Within r²SCAN, CrWN2 (space group R3m) (spins up-up-down) (remark: doubtful: it includes the strain energy of another functional's geometry) is found to have an energy relative to the ferromagnetically initialized state of -215.5 meV per Cr atom.